At the DFT (PBE) level, aluminum antimonate (space group Pnc2, No. 30) shows a cell volume V of 125.4 Å³ and a number of formula units Z of 2. According to r2SCAN meta-GGA, Co₁₅Ni₂Sn (space group P4/mmm, No. 123) has a conventional cell volume (36 atoms) of 405.7 Å³. At the HSE06 hybrid DFT level, Y2B (space group R-3m) shows a unit-cell volume (hexagonal axes) of 247.1 Å³, a number of formula units Z of 3 and a volume per atom of 27.46 Å³. At the r2SCAN+rVV10 level, ScSnSbS5 (space group P21/m) shows a unit cell volume (Z = 2) of 412.3 Å³. At the r2SCAN meta-GGA level, In₂Al₅P₆As (space group R3m, No. 160) shows a volume of the unit cell (hexagonal axes, 42 atoms) of 933.6 Å³. At the r2SCAN+rVV10 level, Al3PAs2 (space group I-4m2) shows a unit cell volume of 263.0 Å³ and a number of formula units Z of 2. At the r2SCAN meta-GGA level, ordered ScHf₀.₅Ti₀.₅Os₂ (space group I4/mmm, No. 139) shows a cell volume V of 257.3 Å³ and a number of atoms in the cell of 16. At the r2SCAN+U level, brannerite-type zinc metavanadate shows a conventional cell volume (Z = 2) of 199.8 Å³. At the r2SCAN meta-GGA level, ScTi₂ZnN (space group P4/mmm, No. 123) shows a unit cell volume of 73.30 Å³ and a number of atoms in the cell of 5. According to CHGNet 0.3.0 (machine-learned potential), LaTiNO₂ (space group I2₁2₁2₁, No. 24) has a volume of the unit cell (Z = 4) of 249.8 Å³. According to DFT (PBEsol), chromium disilicide (space group Fddd, No. 70) has a conventional cell volume of 277.9 Å³ and a number of formula units Z of 8. According to r2SCAN meta-GGA, Ti₃N (space group P6₃22, No. 182) has a unit cell volume (Z = 2) of 110.2 Å³. According to DFT (PBEsol), CrIr3 (space group Pm-3m) has a unit cell volume (Z = 1) of 53.97 Å³. At the PET-MAD-S 1.6+D3(BJ) (machine-learned potential) level, ordered Ga₀.₅Al₀.₅P (space group P4̄m2, No. 115) shows a unit-cell volume (8 atoms) of 160.7 Å³ and a volume per atom of 20.09 Å³. According to DFT (PBEsol), WC₂ (space group R3̄m, No. 166) has a unit-cell volume (hexagonal axes, Z = 3) of 75.90 Å³. According to GAM, Nb₂AuC (space group R3̄m, No. 166) has a unit cell volume (hexagonal axes) of 180.8 Å³ and a number of atoms in the cell of 12. According to r2SCAN meta-GGA, WCo3 (space group P-6m2) has a unit-cell volume (Z = 1) of 49.04 Å³ and a volume per atom of 12.26 Å³. At the r2SCAN50 level, LiNbO3-type ZnPbO₃ shows a unit cell volume (hexagonal axes, 30 atoms) of 347.6 Å³. At the r2SCAN meta-GGA level, Os2Si (space group C2/m) shows a unit cell volume (Z = 4) of 163.7 Å³ and a volume per atom of 13.64 Å³. At the r2SCAN meta-GGA level, manganese (space group Im3̄m, No. 229) (remark: not the ground state) shows a conventional cell volume (2 atoms) of 21.58 Å³. At the r2SCAN meta-GGA level, Al₂C (space group P3̄m1, No. 164) shows a unit cell volume (Z = 1) of 36.73 Å³ and a volume per atom of 12.24 Å³. According to DFT (PBE), Cs₂CdSnCl₆ (space group P4/mmm, No. 123) has a unit cell volume of 331.6 Å³, a number of formula units Z of 1 and a volume per atom of 33.16 Å³. At the rev-vdW-DF2 level, Sc2Si4O11 (space group P-1) shows a conventional cell volume of 248.3 Å³ and a number of formula units Z of 1. At the SevenNet-l3i5 (machine-learned potential) level, hcp rhenium (space group P6₃/mmc, No. 194) shows a cell volume V of 30.18 Å³ and a number of atoms in the cell of 2. According to B3LYP, Li₂SOH₂ (space group Pmn2₁, No. 31) has a volume of the unit cell of 137.7 Å³ and a number of formula units Z of 2. According to DFT (PBEsol), TaZr₂TiSi₈ (space group Amm2, No. 38) has a unit cell volume (Z = 2) of 367.1 Å³. According to r2SCAN meta-GGA, ZrRuFeSi (space group F4̄3m, No. 216) has a volume of the conventional unit cell of 222.1 Å³ and a number of atoms in the cell of 16. According to r2SCAN meta-GGA, Na3PO4 (space group P-43n) has a unit-cell volume (16 atoms) of 204.3 Å³. At the r2SCAN meta-GGA level, LuMnPb2 (space group Pbam) shows a volume of the unit cell of 1151 Å³, a number of atoms in the cell of 48 and a volume per atom of 23.98 Å³. According to r2SCAN meta-GGA, Ca₃Y₂Sb₄ (space group Pnma, No. 62) has a volume of the conventional unit cell (Z = 4) of 1078 Å³. According to DFT (PBEsol), ZrTaNbGa₉ (space group Cm, No. 8) has a cell volume (Z = 2) of 382.9 Å³. At the r2SCAN meta-GGA level, AuHf₃₀C₁₅PBr₂₉ (space group Cm, No. 8) shows a volume of the unit cell of 3239 Å³, a number of formula units Z of 2 and a volume per atom of 21.31 Å³.